Q: What does DFT-r2SCAN give for triclinic Ga2Al2Te5Se (P1)?
A: The unit-cell volume is 316.0 Å³ and the number of atoms in the cell is 10.

Task: estimate the DFT-PBEsol result for monoclinic CuNi5S4 (C2).
Answer: volume of the unit cell (20 atoms) 262.4 Å³ and volume per atom 13.12 Å³

Q: What does DFT-PBE give for KInSn (F-43m)?
A: The conventional cell volume (Z = 4) is 414.0 Å³.

Task: estimate the AM05 result for SiGe (P63/mmc).
Answer: cell volume (4 atoms) 69.66 Å³

Q: What does SevenNet-0 (machine-learned potential) give for Cu2ZnPbSe4 (I-42m)?
A: The unit cell volume is 396.9 Å³, the number of formula units Z is 2 and the volume per atom is 24.81 Å³.

Task: estimate the r2SCAN-L result for monoclinic CaSe2 (C2/c).
Answer: unit cell volume (Z = 4) 309.7 Å³

Task: estimate the PET-OMat-S (machine-learned potential) result for trigonal Ni3Au2CuSn6 (P-3m1).
Answer: conventional cell volume (12 atoms) 233.9 Å³ and volume per atom 19.49 Å³

Task: estimate the DFT-r2SCAN result for orthorhombic Sr2LaAu3 (Cmmm).
Answer: cell volume V 327.2 Å³ and number of atoms in the cell 12